Calculated properties

## aluminum gallium nitride AlGaN<sub>2</sub> (P3m1, trigonal)
HSE06 results
calculated smallest valence-to-conduction band gap at the same k-point: 3.991 eV